[DFT-PBEsol] Ni6Pt2Co6FeMn (I-42m, No. 121) (remark: another spin order may be lower): net magnetic moment = 20.08 μB/formula unit
[DFT-r2SCAN] RuCrBa2O6 (R3m, No. 160): net magnetic moment = 0.00 μB/formula unit
[DFT-r2SCAN] Os3Nd2SrSi9 (Fmm2, No. 42) (remark: 4f moments left out): net magnetic moment = 0.00 μB/formula unit
[DFT-HSE06] Mn4CdMgTe6 (P3m1, No. 156) (remark: not the ground state): net magnetic moment = 20.00 μB/formula unit
[DFT-r2SCAN] SnNa2SiO5 (P4/nmm, No. 129): net magnetic moment = 0.00 μB/formula unit
[r²SCAN0] strontium iron arsenide (SrFe2As2) (I4/mmm, No. 139) (remark: in its own antiferromagnetic order): net magnetic moment = 0.00 μB/formula unit
[DFT-r2SCAN] RbTl2TaS4 (I-42m): net magnetic moment = 0.00 μB/formula unit
[DFT-HSE06] LiCu3H4 (I-42m): net magnetic moment = 0.00 μB/formula unit
[DFT-r2SCAN] Ru2SrBaO6 (P4/mmm, No. 123): net magnetic moment = 4.25 μB/formula unit
[r²SCAN+rVV10] cubic K2SiF6 (Fm-3m): net magnetic moment = 0.00 μB/formula unit
[r²SCAN+rVV10] CuFe2GeC2O4F12 (Pmna) (remark: the magnetic order is undecided): net magnetic moment = 1.00 μB/formula unit
[WC] ilmenite-type manganese metastannate (remark: not the ground state): net magnetic moment = 5.00 μB/formula unit